{"compound": "BaCo₂Al₉", "space_group": "P6/mmm", "system": "elements: metals", "method": "r2SCAN meta-GGA", "lowest formation energy of an A_B + B_A antisite defect pair [eV]": 3.69}